DFT results

FeSi (space group P21/c); vdW-DF2 (remark: other calculations of this phase find no net moment); net magnetic moment: 0.83 μB per formula unit
Pd$_{4}$Fe (space group I4/m); r²SCAN; net magnetic moment: 4.58 μB per formula unit
gamma-NiB$_{4}$O$_{7}$; r²SCAN+U; net magnetic moment: 0.00 μB per formula unit
AlAgCs$_{2}$F$_{6}$ (space group Fm-3m); r²SCAN; net magnetic moment: 0.00 μB per formula unit
SrSeO4 (space group Cmcm); r²SCAN; net magnetic moment: 0.00 μB per formula unit
RhCoCuF$_{6}$ (space group P312); LDA (remark: another spin order may be lower); net magnetic moment: 3.00 μB per formula unit
CuPbF$_{4}$ (space group C2/c); r²SCAN+rVV10; net magnetic moment: 0.00 μB per formula unit
Hf$_{4}$Pt$_{5}$GeS$_{20}$ (space group C2/m); r²SCAN+rVV10; net magnetic moment: 0.00 μB per formula unit
CrN (space group P6$_{3}$/mmc); r²SCAN; net magnetic moment: 0.00 μB per formula unit
monoclinic (H3O)UO2(PO4) (space group P21, no. 4); r²SCAN+rVV10; net magnetic moment: 0.00 μB per formula unit
SrSiF$_{6}$ (space group P4$_{2}$/mcm); r²SCAN; net magnetic moment: 0.00 μB per formula unit
PbCuNd (space group P6$_{3}$/mmc); PBEsol (remark: not the ground state); net magnetic moment: 3.39 μB per formula unit
Ba$_{2}$RaSb$_{2}$ (space group P-3m1); r²SCAN+rVV10; net magnetic moment: 0.00 μB per formula unit
brownmillerite Co$_{2}$Sr$_{2}$O$_{5}$ (space group Ima2); RPBE; net magnetic moment: 0.91 μB per formula unit
CuBa$_{2}$O$_{2}$Br (space group R-3m); r²SCAN+rVV10; net magnetic moment: 0.00 μB per formula unit
In$_{3}$Ni$_{3}$Sr (space group Pmmn); PBE; net magnetic moment: 0.00 μB per formula unit
ZnRuCa$_{2}$O$_{6}$ (space group I4/m); PBEsol (remark: another spin order may be lower); net magnetic moment: 2.0 μB per formula unit
PrRhSi (space group P4/nmm); r²SCAN (remark: 4f moments left out); net magnetic moment: 0.26 μB per formula unit
Mg2Zr3N5 (space group C2/m); OFR2; net magnetic moment: 0.00 μB per formula unit
Cs$_{3}$As$_{11}$ (space group C2); r²SCAN+rVV10; net magnetic moment: 0.00 μB per formula unit
Rb2VO3 (space group Cmcm); r²SCAN+U; net magnetic moment: 1.00 μB per formula unit
Ni$_{2}$BaAs$_{4}$ (space group Fddd); r²SCAN; net magnetic moment: 0.00 μB per formula unit
Rh$_{5}$Mn (space group Cmmm); r²SCAN; net magnetic moment: 1.97 μB per formula unit
LiCuSi (space group Pnma); r²SCAN; net magnetic moment: 0.00 μB per formula unit
ReFe6B3 (space group P63mc); r²SCAN; net magnetic moment: 14.34 μB per formula unit
CdY$_{2}$Na$_{2}$Te$_{5}$ (space group P3m1); r²SCAN+rVV10; net magnetic moment: 0.00 μB per formula unit
hexagonal Dy3AgGeS7 (space group P63, no. 173); r²SCAN (remark: 4f moments left out); net magnetic moment: 0.00 μB per formula unit
Li$_{2}$CsBr$_{3}$ (space group Cmc2$_{1}$); r²SCAN+rVV10; net magnetic moment: 0.00 μB per formula unit
In$_{2}$Y$_{5}$Ge (space group I4/mcm); r²SCAN; net magnetic moment: 1.0 μB per formula unit
TiCa$_{2}$O$_{4}$ (space group P2$_{1}$/c); r²SCAN; net magnetic moment: 0.00 μB per formula unit
FeSc$_{2}$BaO$_{6}$ (space group R-3); rSCAN (remark: another spin order may be lower); net magnetic moment: 2.0 μB per formula unit
Mg$_{15}$GdPSe$_{15}$ (space group I4mm); r²SCAN (remark: the magnetic order is undecided); net magnetic moment: 1.00 μB per formula unit